Simulation summary

PBEsol gives antiperovskite Ba3SnO (Pm-3m) a volume of the unit cell of 156.4 Å³ and a number of atoms in the cell of 5.